QSGW with the vertex run on Mo3Se2S4 [Cmcm, no. 63] finished: vertex-corrected QSGW band gap = 1.39 eV, smallest direct gap in vertex-corrected quasiparticle self-consistent GW = 1.49 eV